{"compound": "Hf2CaSr2O7", "space_group": "I4mm, tetragonal", "method": "SevenNet-0 (machine-learned potential)", "conventional cell volume (Z = 2) [Å³]": 351.8, "volume per atom [Å³]": 14.66}
{"compound": "Mo3Ti5", "space_group": "P4/mmm, tetragonal", "method": "EAM (force field)", "conventional cell volume (8 atoms) [Å³]": 133.6}
{"compound": "MnPS3", "space_group": "C2/m", "method": "r2SCAN+rVV10", "conventional cell volume (Z = 4) [Å³]": 407.0, "volume per atom [Å³]": 20.35}
{"compound": "NaCl-type rubidium bromide", "method": "PBE", "conventional cell volume (Z = 4) [Å³]": 345.3}
{"compound": "MgCuO2", "space_group": "P4mm", "method": "rev-vdW-DF2", "conventional cell volume [Å³]": 160.1, "number of formula units Z": 3, "volume per atom [Å³]": 13.34}
{"compound": "double perovskite NbLuBa2O6", "method": "r2SCAN", "conventional cell volume (Z = 4) [Å³]": 589.6}
{"compound": "GeSi4", "space_group": "C2/m", "method": "GFN1-xTB (tight binding)", "conventional cell volume [Å³]": 449.1, "number of formula units Z": 4, "volume per atom [Å³]": 22.46}
{"compound": "GaCu2Zr", "space_group": "Fm-3m, cubic", "method": "r2SCAN", "conventional cell volume [Å³]": 236.1, "number of formula units Z": 4}
{"compound": "cubic perovskite cesium trifluorostannate", "method": "PBE", "conventional cell volume [Å³]": 111.0, "number of formula units Z": 1}
{"compound": "Y3SbSe6", "space_group": "C2/m, monoclinic", "method": "r2SCAN+rVV10", "conventional cell volume [Å³]": 1160, "number of formula units Z": 4}
{"compound": "Pb5Si8C", "space_group": "R3m, rhombohedral", "method": "PBEsol", "conventional cell volume (hexagonal axes) [Å³]": 920.8, "number of formula units Z": 3, "volume per atom [Å³]": 21.92}
{"compound": "AlBiO3", "space_group": "R-3, rhombohedral", "method": "r2SCAN", "conventional cell volume (hexagonal axes, Z = 6) [Å³]": 451.2, "volume per atom [Å³]": 15.04}
{"compound": "SnSi3", "space_group": "P-4m2", "method": "GFN1-xTB (tight binding)", "conventional cell volume [Å³]": 96.47, "number of formula units Z": 1}
{"compound": "GaNi2Pd", "space_group": "P4/mmm, tetragonal", "method": "MS-PBEl", "conventional cell volume [Å³]": 49.15, "number of atoms in the cell": 4, "volume per atom [Å³]": 12.29}
{"compound": "AlIn3PAs2Sb", "space_group": "Pm", "method": "MACE-MPA-0 (machine-learned potential)", "conventional cell volume [Å³]": 228.1, "number of formula units Z": 1, "volume per atom [Å³]": 28.51}
{"compound": "Hg4SSe3", "space_group": "Cm, monoclinic", "method": "SG4", "conventional cell volume [Å³]": 449.8, "number of formula units Z": 2}
{"compound": "ZnCd5S5Se", "space_group": "P3m1, trigonal", "method": "Stillinger-Weber (force field)", "conventional cell volume [Å³]": 292.9, "number of formula units Z": 1, "volume per atom [Å³]": 24.41}
{"compound": "GaInPAs", "space_group": "Pmm2, orthorhombic", "method": "MACE-MPA-0 (machine-learned potential)", "conventional cell volume [Å³]": 100.5, "number of formula units Z": 1, "volume per atom [Å³]": 25.14}
{"compound": "CaMn2SbBi", "space_group": "P3m1", "method": "LDA", "conventional cell volume [Å³]": 117.0, "number of atoms in the cell": 5, "volume per atom [Å³]": 23.40}
{"compound": "Ca3Na3P2Sb", "space_group": "P-62m, hexagonal", "method": "PET-OMat-S (machine-learned potential)", "conventional cell volume [Å³]": 224.7, "number of formula units Z": 1, "volume per atom [Å³]": 24.97}
{"compound": "CsInSe2", "space_group": "I4/mcm", "method": "PBEsol", "conventional cell volume [Å³]": 518.1, "number of formula units Z": 4, "volume per atom [Å³]": 32.38}
{"compound": "Sn2V", "space_group": "Fddd, orthorhombic", "method": "r2SCAN", "conventional cell volume [Å³]": 965.8, "number of atoms in the cell": 48}
{"compound": "wurtzite GaAs", "space_group": "P63mc", "method": "LDA", "conventional cell volume [Å³]": 88.74, "number of atoms in the cell": 4}
{"compound": "Cd4Se3S", "space_group": "P-43m", "method": "PBEsol+D3(BJ)", "conventional cell volume [Å³]": 210.4, "number of atoms in the cell": 8}
{"compound": "SnSi2", "space_group": "I4/mmm, tetragonal", "method": "r2SCAN", "conventional cell volume [Å³]": 117.8, "number of atoms in the cell": 6}
{"compound": "C9H5FN2O3", "space_group": "P21/c, monoclinic", "method": "r2SCAN+rVV10", "conventional cell volume (Z = 4) [Å³]": 808.0}
{"compound": "NbTaN2", "space_group": "P-6m2, hexagonal", "method": "PET-OMat-S (machine-learned potential)", "conventional cell volume [Å³]": 43.36, "number of formula units Z": 1}
{"compound": "Al3B2P3As2", "space_group": "R3m, rhombohedral", "method": "HSEsol", "conventional cell volume (hexagonal axes) [Å³]": 523.1, "number of formula units Z": 3, "volume per atom [Å³]": 17.44}
{"compound": "CsRbMnHgF6", "space_group": "F-43m", "method": "PBEsol", "conventional cell volume [Å³]": 790.5, "number of atoms in the cell": 40, "volume per atom [Å³]": 19.76}
{"compound": "CoGe (cobalt monogermanide)", "space_group": "Pm-3m, cubic", "method": "PBE", "conventional cell volume [Å³]": 25.11, "number of atoms in the cell": 2}
{"compound": "Sn2Zn2Se3Te", "space_group": "P4mm, tetragonal", "method": "PET-OMAD-S (machine-learned potential)", "conventional cell volume [Å³]": 187.8, "number of formula units Z": 1}
{"compound": "Mo2Y2O7 pyrochlore", "method": "PET-OMat-S (machine-learned potential)", "conventional cell volume [Å³]": 1121, "number of atoms in the cell": 88, "volume per atom [Å³]": 12.74}